r²SCAN+U+rVV10 run on C20H28MnNa2O26 (#12) finished: average Bader charge of Na = 0.91 e, average Bader charge of Mn = 1.62 e, average Bader charge of H = 0.57 e, average Bader charge of C = 0.68 e, average Bader charge of O = -1.27 e
r²SCAN run on Pd2Al (001) (#62), Pd termination above Al finished: Δz of surface Pd (positive away from the slab center) = -0.13 Å
r²SCAN + spin-orbit coupling run on HgGa4As4Se (R3m) (remark: The undoped crystal's own electrons and holes change the coefficient by 10 μV/K or more up to 10¹⁸ per cm³ at 600 K and up to 10¹⁹ at 900 K, and the second set's often at heavier doping and lower temperature too. Those values, of which some even have their sign reversed, hang on the gap, and on giving electrons and holes the same relaxation time. r2SCAN usually makes a gap too narrow. HSE06 gives these bands a gap of 0.90 eV) finished: undoped thermopower S at 300 K with relaxation time inversely proportional to the DOS = -790 μV/K, undoped thermopower S at 600 K with relaxation time inversely proportional to the DOS = -382 μV/K, undoped thermopower S at 900 K with relaxation time inversely proportional to the DOS = -245 μV/K
r²SCAN+U shifted to the HSE06 gap run on Ba3V4(PO4)6 (#4) finished: photon energy hν at the 1 per micron onset of direct absorption = 3.23 eV, calculated offset of the absorption onset above the band gap = 0.14 eV, photon energy hν at the 10 per micron onset of direct absorption = 5.34 eV, optical absorption coefficient for vertical transitions at a wavelength of 589 nm = 0.00 per μm, photovoltaic efficiency limit of a 0.5 μm film from direct optical transitions = 2.6 %
LDA run on Nb4Mo3Ir (#47) finished: density of states within about 0.2 eV of the Fermi energy = 0.611 states/eV per atom
r²SCAN run on Pd4Zn (Fdd2) finished: N_4d(EF) of Pd in states/(eV·Pd atom) = 1.18, N_3d(EF) of Zn in states/(eV·Zn atom) = 0.007
r²SCAN+rVV10 with HSE06 band edges run on Im-3m Ta(110) on I41/amd TiO2(101) (remark: this method failed a lab check: a barrier's change between two metals on one substrate) finished: n-type barrier height = 0.14 eV, p-type barrier height = 3.45 eV
r²SCAN+U run on NiFe(BO3)2 (#148) finished: N_3d(EF) of Ni in states/(eV·Ni atom) = 0.27, N_3d(EF) of Fe in states/(eV·Fe atom) = 0.11, N_2p(EF) of B in states/(eV·B atom) = 0.004, N_2p(EF) of O in states/(eV·O atom) = 0.22
r²SCAN+rVV10 with HSE06 band edges run on 2H-tin disulfide (#164), hydrogen in an interstitial position, optimal growth conditions for forming the defect (remark: further charges may be stable) finished: formation energy ΔEf with the Fermi level at the center of the bandgap = 0.64 eV
r²SCAN run on Ni2Pd2Pt (#71) finished: Im ε_inter at ħω = 0.5 eV = 122, Im ε_inter at ħω = 0.75 eV = 68, Im ε_inter at ħω = 1 eV = 51, Im ε_inter at ħω = 1.25 eV = 39, Im ε_inter at ħω = 1.5 eV = 30, Im ε_inter at ħω = 2 eV = 19
HSE12s run on HfZrVSe6 (#146) finished: calculated band gap = 0.00 eV
r²SCAN+rVV10 run on barium thioaluminate (#66), at 600 kelvin finished: Λ_median of heat-carrying phonons = 8.2 nm, median vg of heat-carrying phonons = 2.6 km s⁻¹, median τ of heat-carrying phonons = 2.9 ps
r²SCAN run on Sc4Ni2IrCu (#166) finished: V/N = 16.2 Å³ per atom
r²SCAN run on SrMgInSn2 (#119) finished: average Bader charge of Sr = 1.41 e, average Bader charge of Mg = 1.50 e, average Bader charge of In = -0.34 e, average Bader charge of Sn = -1.29 e
r²SCAN+D3(BJ) run on WRh6Sn (P4/mmm) finished: density of states within about 0.4 eV of the Fermi energy = 0.619 states/eV per atom
r²SCAN and HSE06 run on MgIrF6 (#148) finished: optical permittivity ε_opt = 2.40, ionic permittivity = 2.21, n = 1.55, optical birefringence = 0.012, sub-bandgap reflectance = 0.046, electronic polarisability = 7.55 Å³ per formula unit
r²SCAN run on Ca4AuIn3 (#123) finished: unscreened free-carrier plasma energy ħω_p = 5.65 eV, lowest unscreened intraband plasma energy over electric-field directions = 5.09 eV, energy of the lowest-lying plasmon = 10.80 eV, negative of the ratio of the real to the imaginary part of the permittivity at 633 nm = 0.98, fraction of incident sunlight absorbed by an opaque specimen = 30 %, daylight transmission at 10 nm thickness = 42 %
r²SCAN+rVV10 run on C6H7Cl2N (#14) finished: per-atom electron population of the occupied Cl(3p) states = 5.4, band center ε_3p − E_VBM of occupied Cl states = -1.02 eV
r²SCAN run on ScHfSnC (P-3m1) finished: magnitude of CQ(Hf) = 516 MHz, highest-frequency Hf NQR line = 110 MHz, EFG tensor eigenvalue Vzz for Sn = -32.5 ×10²¹ V/m², Sn quadrupolar asymmetry parameter ηQ = 0.00
r²SCAN run on Nb4Al2CN (#164) finished: Re εr at 633 nm wavelength = 3.5, dielectric loss factor ε″ at 633 nm wavelength = 21
r²SCAN+D3(BJ) run on Pt2Se3 (#166), -1% (0001) biaxial strain finished: density of states within about 0.2 eV of the Fermi energy = 0.237 states/eV per atom, strain energy = 2.439 meV per atom, mean in-plane stress σ∥ (positive = tensile) = -1.943 GPa
r²SCAN+rVV10 with HSE06 band edges run on film of InP(100) [F-43m] on GeTe(11-20) [R3m] finished: VBO (InP relative to GeTe) = -0.797 eV, CBO (InP relative to GeTe) = -0.121 eV
r²SCAN run on CoCrO3 (#148) (remark: doubtful) finished: E_f = -1.81 eV atom⁻¹
r²SCAN run on La7CoPt4 (#8) finished: C11 = 83.5 GPa, C12 = 49.3 GPa, C13 = 38.6 GPa, C22 = 88.6 GPa, C23 = 39.8 GPa, C33 = 72.3 GPa